Calculated properties

| compound | space group | method | remark | result |
|---|---|---|---|---|
| MnGe2SeTe2 | P3m1 | SCAN+rVV10 | not the ground state | unit cell volume (6 atoms) 144.6 Å³ |
| ordered Sr0.5Ca0.5B2C2 | #124 | r2SCAN | - | conventional cell volume 225.9 Å³; number of atoms in the cell 20 |
| Ba7SrSn8O16 | #1 | r2SCANh | - | volume of the unit cell 622.1 Å³; number of formula units Z 1 |
| Sc6MoO12 | #148 | HSE06 | - | unit-cell volume (hexagonal axes) 641.2 Å³; number of atoms in the cell 57 |
| SrMgScPt2 | #119 | r2SCAN | - | conventional cell volume 223.6 Å³; number of atoms in the cell 10 |
| Ta2VMn2Co | #63 | r2SCAN | - | volume of the conventional unit cell 318.1 Å³; number of formula units Z 4 |
| Al4SnSiS2 | I-4 | PET-OMat-S (machine-learned potential) | - | unit-cell volume 378.6 Å³; number of atoms in the cell 16; volume per atom 23.67 Å³ |
| K2PdC2 | #164 | r2SCAN+rVV10 | - | unit cell volume 116.6 Å³; number of formula units Z 1 |
| LiNbO3-type zinc metatitanate | #161 | r2SCAN | - | unit cell volume (hexagonal axes) 307.7 Å³; number of atoms in the cell 30; volume per atom 10.26 Å³ |
| potassium hexafluorotitanate (K2TiF6) | #164 | r2SCAN+U | - | conventional cell volume 129.8 Å³; number of formula units Z 1 |
| cobalt manganite (CoMn2O4) | #8 | r2SCAN+U+rVV10 | - | unit-cell volume (Z = 4) 299.6 Å³ |
| Ta2AlCN2 | #6 | r2SCAN | - | volume of the conventional unit cell (Z = 1) 67.11 Å³; volume per atom 11.18 Å³ |
| AlInGa2P3As | Pm | PBEsol | - | unit cell volume 176.6 Å³; number of atoms in the cell 8 |
| FeHfCl6 | P-31c | HSE06+D3 | - | conventional cell volume 392.6 Å³; number of formula units Z 2 |
| Ca2LaAgF8 | #139 | r2SCAN | - | cell volume (24 atoms) 350.9 Å³ |
| ordered Nb0.25Ta0.75Co2 | #156 | LDA | - | unit cell volume 143.0 Å³; number of atoms in the cell 12 |
| TiCu2 | Fd-3m | EAM (force field) | - | unit cell volume (24 atoms) 324.5 Å³; volume per atom 13.52 Å³ |
| CoGa2Al6 | #189 | SevenNet-0 (machine-learned potential) | doubtful: it relaxed to a cell whose proportions differ from the given one's by over 8% | volume of the unit cell 150.0 Å³; number of atoms in the cell 9 |
| GaSiSb | P-3m1 | r2SCAN+SOC | - | cell volume V (Z = 2) 154.5 Å³ |
| Pt3Zn | #139 | OFR2 | - | volume of the unit cell 117.7 Å³; number of formula units Z 2; volume per atom 14.71 Å³ |
| CaAuP | #194 | PBEsol | - | volume of the unit cell (Z = 2) 121.5 Å³ |
| Sr4NiPtCu2P4 | #44 | PBEsol | - | cell volume 485.1 Å³; number of formula units Z 2; volume per atom 20.21 Å³ |
| barite (barium sulfate) | - | vdW-DF3-opt2 | - | cell volume V (24 atoms) 343.7 Å³ |
| anti-Ruddlesden-Popper Ba4Bi2O | - | r2SCAN+rVV10 | - | volume of the conventional unit cell 516.9 Å³; number of atoms in the cell 14; volume per atom 36.92 Å³ |